{"compound": "Cs2MnV2O6Br2", "space_group": "Cmm2", "method": "r2SCAN+U", "remark": "without LO-TO splitting", "highest optical phonon frequency at Γ [cm^-1]": 998}